First-principles data

As<sub>3</sub>In<sub>5</sub>S<sub>3</sub> (space group Pmm2) / hybrid DFT (HSE06) / volume of the conventional unit cell 315.9 Å³ / number of atoms in the cell 11
Mo<sub>3</sub>O<sub>6</sub>V (space group Pc) / DFT (r2SCAN) / volume of the conventional unit cell 211.4 Å³ / number of atoms in the cell 20
Tl2Ti4O9 (space group C2/m) / r2SCAN+rVV10 / volume of the conventional unit cell 820.2 Å³ / number of formula units Z 4
BInP<sub>2</sub> (space group P-3m1) / DFT (PBEsol) / volume of the conventional unit cell (Z = 2) 130.7 Å³ / volume per atom 16.33 Å³